Computed values

According to r2SCAN meta-GGA, Co$_2$ZnSi [Fm-3m, #225] has a volume of the unit cell (16 atoms) of 173.1 Å³ and a volume per atom of 10.82 Å³.
At the r2SCAN meta-GGA level, ZrTi$_2$N [Cmmm, #65] shows a unit-cell volume of 121.3 Å³ and a number of formula units Z of 2.